First-principles data

r2SCAN meta-GGA predicts that Y$_2$SeO$_6$ [I$\bar{4}$2m, tetragonal] (-3% biaxial strain in the (110) plane, other dimensions held) has a computed minimum direct energy gap of 4.574 eV.